DFT results

crystal, symmetry, case, functional, result
Ba3Ag2Si2, C2/m, -, r2SCAN, stiffness coefficient c44 15.7 GPa; stiffness coefficient c55 17.2 GPa; stiffness coefficient c66 14.0 GPa; stiffness coefficient c15 4.3 GPa; stiffness coefficient c25 5.4 GPa; stiffness coefficient c35 8.2 GPa
r-TiAl₂, -, (1 1 8) surface plane, r2SCAN, specific surface energy 1.76 J/m2